First-principles data

We ran PET-OMAD-S (machine-learned potential) on Au₃In₂GaSb₂ (space group Pmm2) and found that its conventional cell volume (Z = 1) is 189.7 Å³.
When MgZnGeO4 (space group Imma) is calculated with SevenNet-0 (machine-learned potential), the volume of the unit cell is 296.3 Å³ and the number of formula units Z is 4.
We ran GGA-PBE on TiTaAl6 (space group Cmmm) and found that its unit cell volume (16 atoms) is 255.6 Å³ and its volume per atom is 15.97 Å³.
When Ga₄CO₄ (space group I-4) is calculated with r²SCAN, the cell volume is 232.3 Å³ and the number of atoms in the cell is 18.
When Sr₅Ta₄O₁₅ (space group P-3m1) is calculated with r²SCAN, the unit cell volume is 320.2 Å³ and the number of formula units Z is 1.
We ran GGA-PBEsol on Rh₈Au (space group I4/mmm) and found that its unit cell volume (18 atoms) is 249.8 Å³.
When TiGeO3 (space group R-3) is calculated with r2SCAN+U+rVV10, the unit cell volume (hexagonal axes) is 414.9 Å³ and the number of formula units Z is 6.
We ran r2SCAN+D3(BJ)-ATM on Ga6ScAlO12 (space group R-3) and found that its unit-cell volume (hexagonal axes) is 598.1 Å³ and its number of atoms in the cell is 60.
We ran PET-OMat-S (machine-learned potential) on Cd2STe (space group Cm) and found that its unit-cell volume is 495.6 Å³ and its number of atoms in the cell is 16.
We ran r²SCAN on NaPb₃PmO₅ (space group P2₁/m) and found that its volume of the conventional unit cell (Z = 8) is 1527 Å³.
We ran WC on PbZn4SSe4 (space group I-4m2) and found that its unit-cell volume (20 atoms) is 497.1 Å³ and its volume per atom is 24.86 Å³.
We ran PET-OMAD-S (machine-learned potential) on CdY₄Zn₂Al (space group R-3m) and found that its unit cell volume (hexagonal axes, 24 atoms) is 552.1 Å³.
When TeMoO6 (space group Cmmm) is calculated with r²SCAN, the volume of the unit cell is 699.4 Å³ and the number of atoms in the cell is 48.
When α-Cr₂O₃ is calculated with LAK, the volume of the conventional unit cell (hexagonal axes, Z = 6) is 298.5 Å³.
We ran r²SCAN on Tb₄N₂Se₃ (space group C2/m) and found that its cell volume V (18 atoms) is 416.9 Å³.
We ran r2SCAN+U on Li₂VF₄ (space group Cmmm) and found that its volume of the unit cell is 149.0 Å³, its number of atoms in the cell is 14 and its volume per atom is 10.64 Å³.